Calculated properties

r²SCAN gives TaAl5 in P6322 a volume per atom of 16 Å³ per atom.
r²SCAN gives SrRhSn4 in Cmcm an elastic constant C44 of 13.5 GPa, an elastic constant C55 of 39.3 GPa and an elastic constant C66 of 18.4 GPa.
r²SCAN predicts that MgHf2Pd3 in P4/mmm has an average partial charge on magnesium by Bader partitioning of 1.56 e, an average partial charge on hafnium by Bader partitioning of 1.67 e and an average partial charge on palladium by Bader partitioning of -1.63 e.
r2SCAN+rVV10 predicts that AgCd2AlTe4 in I-42m has an energy above the ground-state hull of 1 meV per atom, a cohesive energy of 2.91 eV atom⁻¹, a theoretical density of 5.58 g/cc and a formation enthalpy with spin-orbit coupling of -0.447 eV atom⁻¹.
r2SCAN with independent particles and r2SCAN's gap predicts that Sr2CuO2Cl2 in I4/mmm (on the r2SCAN structure) (remark: at long wavelengths) has a refraction index of 2.32 and an optical birefringence of 0.566.
r²SCAN gives an In3AsS2(110) slab in Immm a workfunction of 4.1 eV.
r2SCAN with HSE06 band edges gives N on S's site in ScInS2 in R-3m (in the growth that favours it most) a defect formation energy at mid-gap of 0.58 eV.
r²SCAN predicts that ScHfPt4Al2 in P-6m2 has a lightness (L*) of 69, a CIE a* of 8, a b* (CIELAB color) of -1 and a C* of 8.
HSE06 gives Ca2Al2SiGeO8F2 in C2 a theoretical density of 3.733 g/cc, a ⟨dNN⟩ of 1.805 Å, a length of lattice vector a of 6.531 Å, a cell parameter along the b axis of 8.591 Å, a unit-cell parameter c of 7.034 Å and a β (conventional cell) of 115.4 degrees.
r2SCAN with HSE06 band edges predicts that Te at the Sb position in half-Heusler HfCoSb in F-43m (growth conditions most conducive to defect formation) (remark: further charges may be stable) has a defect formation energy ΔHD,q (q = +1, EF = EV) of -0.71 eV and a defect formation energy ΔHD,q (q = 0, EF = EV) of 0.73 eV.
PET-OMat-S (machine-learned potential) predicts that Zr2MnHg in P4/mmm (pressure: 7.5 GPa) has a volume per atom of 18 Å³ per atom.
r²SCAN predicts that KTP-type KSnO(PO4) has a number of 3p electrons per phosphorus atom in filled states of 1.1, an occupied P 3p band centre relative to the VBM of -5.19 eV, a number of 2p electrons per oxygen atom in filled states of 5.1 and an occupied O 2p band centre relative to the VBM of -2.57 eV.
rVV10 gives GdFClI in R3m an E_f of -2.9 eV atom⁻¹.
r²SCAN predicts that the 119Sn Mössbauer spectrum of Ir2CuSn in Fm-3m has an isomer shift (IS) at the Sn site relative to CaSnO3 or SnO2 of 1.03 mm/s and a ΔEQ(Sn) of 0.00 mm/s.
r²SCAN predicts that VNi14Sn in P4/mmm has a volume per atom of 11 Å³ per atom.
HSE06 predicts that Cl at the O position in Mg5(BO3)3F in Pnma (crystallographic site 8d, x/a = 0.01, y/b = 0.14, z/c = 0.81) has a trap level Et − Ev (+/-) of 5.09 eV and a trap depth Ec − Et (+/-) of 2.18 eV.